First-principles data

According to DFT-PBEsol, ordered AuIn0.5Ga0.5O2 (space group Pnnm) has a lowest optical phonon at the zone centre (negative if imaginary) of 39.92 cm⁻¹.
At the hybrid DFT (HSE06) level, a Nb atom occupying a Ti site in a-SrTiO3 (remark: this method missed its lab check; a learned potential made the glass; only 2 of 6 sites gave a value) shows a standard deviation over sites of the vertical level above valence band (charge -1 to 0) of 0.14 eV.
According to PET-OMat-S (machine-learned potential), TiZrNbN2 (space group R3m) has an elastic constant C44 of 90.52 GPa, a Poisson's ratio (Hill average) of 0.302, a longitudinal speed of sound in a polycrystal of 7.134 km/s, a transverse speed of sound in a polycrystal of 3.800 km/s and an elastic Debye temperature of 539.7 K.
At the r2SCAN+rVV10 level, La2MgAs2 (space group P4/mbm) shows a plasma frequency of 1.56 eV, a rms Fermi velocity of 4.53 ×10⁵ m/s, a resistivity times mean free path of 95.9 ×10⁻¹⁶ Ω m², a lowest plasma frequency of 1.52 eV, a highest plasma frequency of 1.63 eV and a resistivity times mean free path along best axis of 86.1 ×10⁻¹⁶ Ω m².
At the hybrid DFT (HSE06) level, a (001)-oriented surface of C9H4FeN2O4 (space group P2_1/c) (top layer H (out of CH2), then N (out of CN), C (out of CH), H (out of CH), C (out of CN), N, CH (out of CH2) and C, from the bulk band edges) shows a surface ionization energy of 6.40 eV.
At the r2SCAN + SOC level, free carriers (electrons) in GaGeSe (space group R-3m) (remark: The undoped crystal's own electrons and holes change the coefficient by 10 μV/K or more up to 10¹⁸ per cm³ at 900 K, and the second set's often at heavier doping and lower temperature too. Those values hang on the gap, and on giving electrons and holes the same relaxation time. r2SCAN usually makes a gap too narrow. HSE06 gives these bands a gap of 0.98 eV) shows a Seebeck coefficient at 900 K (doping 1e+18 per cm³) of -358 μV/K, a Seebeck coefficient at 900 K (doping 1e+19 per cm³) of -239 μV/K and a Seebeck coefficient at 900 K (doping 1e+20 per cm³) of -168 μV/K.
At the DFT-PBEsol level, a (11-20)-oriented surface of SrMgPd2 (space group R-3m) (4.5 Å film) shows a work function of 3.74 eV.
At the r2SCAN+U level, LiCdMoF6 (space group P-31c) shows a volume of 12.8 Å³ per atom.
At the DFT-PBEsol level, MgK2ZnH5F (space group I4mm) (remark: doubtful) shows a static dielectric constant of 11.5.
At the r2SCAN shifted to the HSE06 gap level, Th3AmO8 (space group R-3m) shows a calculated onset above band gap of 0.47 eV, an onset of direct absorption at 10 per μm of 5.33 eV, a direct absorption at 589 nm of 0.00 per μm and an efficiency of an ideal solar cell 0.5 μm thick by direct absorption of 4.5 %.
At the r2SCAN+rVV10 level, Y6IrTe2 (space group P-62m) shows a site moments (Ir) of 0.04 μB.
At the r2SCAN+rVV10 level, NpBr3F (space group Ima2) shows an energy above hull of 45 meV/atom, a cohesive energy of 4.20 eV/atom, a density of 5.89 g/cm³ and a formation energy with spin-orbit coupling of -2.136 eV/atom.
According to DFT (r2SCAN), Zr2Ru (space group P4/mmm) has a states at the Fermi level per eV per atom of its element (Zr 4d) of 0.57 and a states at the Fermi level per eV per atom of its element (Ru 4d) of 0.27.
According to GW (G₀W₀@r2SCAN), beryllium diphosphide (BeP2) (space group C2/c) has a calculated band gap of 1.79 eV.
At the DFT (r2SCAN) level, CuGa5Te8 (space group P-42m) shows a formation energy of -0.38 eV per atom.
According to DFT-PBEsol, CaV2O5 (space group Pmmn) (remark: not the ground state) has a calculated band gap of 0.21 eV.
At the PET-OMAD-S (machine-learned potential) level, Sr2BaBN3 (space group P4/mmm) shows a formation energy of -0.93 eV per atom.
At the PET-OMAD-S (machine-learned potential) level, MAX-phase niobium gallium carbide shows a volume of 14.2 Å³ per atom.
According to r2SCAN+rVV10, K2CeAg2Se4 (space group C2/m) has a shear modulus of 18.6 GPa, a Young's modulus of 47.5 GPa, a Poisson ratio of 0.28, a density of 5.22 g/cm³, a hydrostatic bulk modulus of 35.2 GPa and a universal anisotropy index of 0.40.
At the PET-MAD-S 1.6 (machine-learned potential) level, Cu2HgSnTe4 (space group I-42m) (+1.5% biaxial strain in the (001) plane) shows a lowest optical phonon at the zone centre (negative if imaginary) of 40.89 cm⁻¹.
At the DFT (r2SCAN) level, amorphous Mo60W40 (remark: a learned potential made the glass; some cells are partly ordered) shows a harmonic heat capacity (100 K) of 0.127 J/(g K), a harmonic heat capacity (150 K) of 0.157 J/(g K), a harmonic heat capacity (200 K) of 0.170 J/(g K), a harmonic heat capacity (250 K) of 0.177 J/(g K), a harmonic heat capacity (300 K) of 0.181 J/(g K) and a harmonic heat capacity (400 K) of 0.185 J/(g K).
At the HSE06 + SOC level, free carriers (electrons) in Ba3CaBi2O9 (space group P-3m1) shows a highest power factor over relaxation time (300 K) of 2.1 ×10¹⁰ W/(m K² s), a highest power factor over relaxation time (600 K) of 5.7 ×10¹⁰ W/(m K² s) and a highest power factor over relaxation time (900 K) of 10 ×10¹⁰ W/(m K² s).
According to DFT (r2SCAN), Ca2YbRuO6 (space group P2_1/c) (at 600 K) has a frequency below which heat is carried in 100 nm grains (50%) of 68 cm-1 and a frequency below which heat is carried in 100 nm grains (90%) of 212 cm-1.
At the r2SCAN+rVV10 level, hydronium nitrate ((H3O)NO3) (space group Pna2_1) shows a mean Bader basin volume (N) of 5.6 Å³, a mean Bader basin volume (H) of 1.3 Å³ and a mean Bader basin volume (O) of 15.0 Å³.
According to r2SCAN+rVV10 with HSE06 band edges, antisite Ba on the Sc sublattice in BaSc2Te4 (space group Pnma) (site 4c at 0.06 0.25 0.39, in the growth that favours it most) has a formation energy with Fermi level at valence band top (charge 0) of 1.73 eV and a formation energy with Fermi level at valence band top (charge -1) of 1.75 eV.
According to r2SCAN+rVV10, a film of P6_3mc CdS (11-20) on P4_12_12 SiO2 (100), lattice match 2 has a work of separation of 1.21 J/m², a shortest distance across of 2.12 Å and an interface dipole of -3.25 eV.
At the r2SCAN+rVV10 level, a film of P6/mmm VB2 (10-11) on Fm-3m PbTe (111) (remark: this method failed a lab check: work of separation) shows a work of separation of 0.65 J/m².
According to DFT (r2SCAN), a (001)-oriented surface of Ba2Zn2B6O13 (space group P-1) (top layer O, then Zn) has a filled surface states above valence top of 0.56 eV and a tensile surface stress averaged over directions of -0.1 N/m.
According to r2SCAN+rVV10, NbPS6 (space group I4_1/acd) has an energy above hull of 1 meV/atom, a cohesive energy of 4.21 eV/atom and a density of 2.50 g/cm³.
At the DFT (r2SCAN) level, a (201)-oriented surface of MnTiVSe2S2 (space group Cm) (top layer half a layer of Mn, then S, from the bulk band edges) shows a surface electron affinity of 4.16 eV.
According to r2SCAN on a learned potential's paths, N diffusion via vacancies in ordered Hf0.125Ti0.875N (space group Fm-3m) (path: the easiest) has a migration barrier of 3.28 eV.
At the DFT (r2SCAN) level, MnCuAuZn (space group F-43m) shows a states at Fermi level with spin-orbit coupling of 0.35 per eV per atom.